First-principles data

| Compound | Space group | Theory | Result |
|---|---|---|---|
| CuAuAl2Te4 (copper gold aluminum telluride) | I-4 | r²SCAN with spin–orbit coupling | Seebeck coefficient at zero doping and 600 K with 1/τ(E) ∝ DOS(E) -968 μV K⁻¹; Seebeck coefficient at zero doping and 900 K with 1/τ(E) ∝ DOS(E) -643 μV K⁻¹ |
| HgCdS2 (mercury cadmium sulfide) | P3m1 | HSE06 with spin–orbit coupling | Seebeck coefficient at zero doping and 900 K with 1/τ(E) ∝ DOS(E) -630 μV K⁻¹ |
| Ga2Cu2Te3S | C2 | HSE06 with spin–orbit coupling | Seebeck coefficient at zero doping and 900 K with 1/τ(E) ∝ DOS(E) -675 μV K⁻¹ |
| Zr3Pt4Sb4 (zirconium platinum antimonide) | I-42m | HSE06 with spin–orbit coupling | Seebeck coefficient at zero doping and 600 K with 1/τ(E) ∝ DOS(E) -326 μV K⁻¹; Seebeck coefficient at zero doping and 900 K with 1/τ(E) ∝ DOS(E) -219 μV K⁻¹ |